DFT results

When RaYCuFeO5 [P4mm] is calculated with r2SCAN+U (remark: One compound that might be among its lowest competing phases, Ra14Y7Cu20O42 (structure by analogy, space group P1, with 83 atoms in its primitive cell), went uncalculated, so the energy above the hull may be too low), the energy above the hull (EAH) is 0.0 meV/atom.
We ran r2SCAN+rVV10 on Zn2(TeO3)Cl2 [Pccn] and found that its energy above the hull (EAH) is 0.0 meV/atom, its cohesive energy per atom is 3.54 eV atom⁻¹, its calculated density is 4.14 g/cm³ and its SOC-corrected formation energy is -1.403 eV atom⁻¹.
When CsKMg2Bi2 [P4mm] is calculated with r2SCAN+rVV10, the energy above the hull (EAH) is 13 meV/atom, the cohesive energy per atom is 2.36 eV atom⁻¹, the calculated density is 4.92 g/cm³ and the SOC-corrected formation energy is -0.599 eV atom⁻¹.
When Zn3TeO6 [P2_1/c] is calculated with r2SCAN, the energy above the hull (EAH) is 54 meV/atom, the cohesive energy per atom is 3.79 eV atom⁻¹, the calculated density is 6.61 g/cm³ and the SOC-corrected formation energy is -1.411 eV atom⁻¹.
When RhSbSe4 [C2/m] is calculated with r2SCAN+rVV10, the energy above the hull (EAH) is 0.0 meV/atom, the cohesive energy per atom is 3.64 eV atom⁻¹, the calculated density is 6.34 g/cm³ and the SOC-corrected formation energy is -0.403 eV atom⁻¹.
When V4O7F5 [P1] is calculated with r2SCAN+U, the energy above the hull (EAH) is 37 meV/atom and the calculated density is 3.38 g/cm³.
We ran r2SCAN on Cu2ZrTeS2 [C2/m] and found that its energy above the hull (EAH) is 79 meV/atom, its cohesive energy per atom is 4.47 eV atom⁻¹, its calculated density is 5.36 g/cm³ and its SOC-corrected formation energy is -0.856 eV atom⁻¹.
We ran r2SCAN on Sr2LaSbO6 [Pn-3] and found that its energy above the hull (EAH) is 36 meV/atom, its cohesive energy per atom is 5.53 eV atom⁻¹, its calculated density is 5.76 g/cm³ and its SOC-corrected formation energy is -2.812 eV atom⁻¹. As measured, Sr2LaSbO6 (cubic, Fm-3m) has a density of 5.91 g/cm³.
When NbO2 [I4_1/a] is calculated with r2SCAN, the energy above the hull (EAH) is 0.0 meV/atom, the cohesive energy per atom is 6.83 eV atom⁻¹ and the calculated density is 5.90 g/cm³. As measured, NbO2 (tetragonal, I41/a) has a cohesive energy of 6.9272 eV per atom (0 K) and a density of 5.9 g/cm³ (theoretical density).
We ran r2SCAN+rVV10 on FrYS2 [P63/mmc] and found that its energy above the hull (EAH) is 0.0 meV/atom, its calculated density is 5.31 g/cm³ and its SOC-corrected formation energy is -2.133 eV atom⁻¹.
When K2SrHfTe4 [P2/m] is calculated with r2SCAN+rVV10, the energy above the hull (EAH) is 33 meV/atom, the cohesive energy per atom is 3.92 eV atom⁻¹, the calculated density is 5.03 g/cm³ and the SOC-corrected formation energy is -1.352 eV atom⁻¹.
We ran r2SCAN on CuPF6 [Fm-3m] and found that its energy above the hull (EAH) is 106 meV/atom, its cohesive energy per atom is 3.90 eV atom⁻¹ and its calculated density is 3.08 g/cm³.
We ran r2SCAN+rVV10 on RbPbZnBr5 [C2/c] and found that its energy above the hull (EAH) is 48 meV/atom, its cohesive energy per atom is 2.88 eV atom⁻¹, its calculated density is 4.40 g/cm³ and its SOC-corrected formation energy is -1.217 eV atom⁻¹.
We ran r2SCAN+rVV10 on K5HCl4 [R-3m] and found that its energy above the hull (EAH) is 8 meV/atom, its cohesive energy per atom is 3.10 eV atom⁻¹ and its calculated density is 1.95 g/cm³.
When SrCu2Se2 [I4/mmm] is calculated with r2SCAN, the energy above the hull (EAH) is 87 meV/atom, the cohesive energy per atom is 3.89 eV atom⁻¹ and the calculated density is 6.15 g/cm³.
When ScIrF6 [R-3] is calculated with r2SCAN, the energy above the hull (EAH) is 20 meV/atom, the cohesive energy per atom is 4.93 eV atom⁻¹, the calculated density is 5.41 g/cm³ and the SOC-corrected formation energy is -2.892 eV atom⁻¹.
We ran r2SCAN on RbH2PO3S [Cm] and found that its energy above the hull (EAH) is 0.0 meV/atom, its cohesive energy per atom is 4.17 eV atom⁻¹ and its calculated density is 2.68 g/cm³.
When GdTa3O9 [P2_1/m] is calculated with r2SCAN, the energy above the hull (EAH) is 0.0 meV/atom, the cohesive energy per atom is 7.41 eV atom⁻¹, the calculated density is 8.58 g/cm³ and the SOC-corrected formation energy is -3.290 eV atom⁻¹.
When FeTi4(PO4)6 [P-1] is calculated with r2SCAN+U, the energy above the hull (EAH) is 0.0 meV/atom and the calculated density is 3.08 g/cm³.
We ran r2SCAN on Ca2ScPaN4 [P2/m] and found that its energy above the hull (EAH) is 52 meV/atom, its cohesive energy per atom is 5.97 eV atom⁻¹, its calculated density is 5.99 g/cm³ and its SOC-corrected formation energy is -1.764 eV atom⁻¹.
When MgPH [C2] is calculated with r2SCAN, the energy above the hull (EAH) is 27 meV/atom, the cohesive energy per atom is 2.93 eV atom⁻¹ and the calculated density is 1.80 g/cm³.
When Rb3LaBr6 [P21/c] is calculated with r2SCAN+rVV10, the energy above the hull (EAH) is 47 meV/atom, the cohesive energy per atom is 3.67 eV atom⁻¹ and the calculated density is 3.67 g/cm³.
We ran r2SCAN+rVV10 on La4MgTe7 [Cm] and found that its energy above the hull (EAH) is 63 meV/atom, its cohesive energy per atom is 4.70 eV atom⁻¹, its calculated density is 5.90 g/cm³ and its SOC-corrected formation energy is -1.673 eV atom⁻¹.
We ran r2SCAN+rVV10 on FrAcMnSe3 [Cmcm] and found that its energy above the hull (EAH) is 41 meV/atom, its calculated density is 5.80 g/cm³ and its SOC-corrected formation energy is -1.679 eV atom⁻¹.
We ran r2SCAN+rVV10 on RbPbNbS4 [P21/m] and found that its energy above the hull (EAH) is 24 meV/atom, its cohesive energy per atom is 4.38 eV atom⁻¹, its calculated density is 4.18 g/cm³ and its SOC-corrected formation energy is -1.058 eV atom⁻¹.
We ran r2SCAN on Mg2VNi3Sb3 [Cc] and found that its energy above the hull (EAH) is 0.0 meV/atom, its cohesive energy per atom is 3.73 eV atom⁻¹, its calculated density is 6.76 g/cm³ and its SOC-corrected formation energy is -0.426 eV atom⁻¹.
We ran r2SCAN+rVV10 on C2O3F6 [P-1] and found that its energy above the hull (EAH) is 185 meV/atom, its cohesive energy per atom is 4.07 eV atom⁻¹ and its calculated density is 2.43 g/cm³.
We ran r2SCAN+rVV10 on CaGdCuTeSe2 [Cmcm] and found that its energy above the hull (EAH) is 47 meV/atom, its cohesive energy per atom is 4.67 eV atom⁻¹, its calculated density is 5.91 g/cm³ and its SOC-corrected formation energy is -1.579 eV atom⁻¹.
We ran r2SCAN+U on FeOF [I41/a] and found that its energy above the hull (EAH) is 10 meV/atom and its calculated density is 4.52 g/cm³. In the lab, FeOF (rutile, P42/mnm) shows a density of 4.53 g/cm³ (directly observed density).
We ran r2SCAN+rVV10 on C20H20AgF6N4Sb [I-4] and found that its energy above the hull (EAH) is 238 meV/atom, its cohesive energy per atom is 4.81 eV atom⁻¹, its calculated density is 1.96 g/cm³ and its SOC-corrected formation energy is -0.362 eV atom⁻¹.
When NaCe(CO3)2 [Pmc2_1] is calculated with r2SCAN+U, the energy above the hull (EAH) is 0.0 meV/atom and the calculated density is 4.00 g/cm³.
We ran r2SCAN on CdSbO2I [P2_1/m] and found that its energy above the hull (EAH) is 15 meV/atom, its cohesive energy per atom is 3.28 eV atom⁻¹, its calculated density is 6.20 g/cm³ and its SOC-corrected formation energy is -1.159 eV atom⁻¹.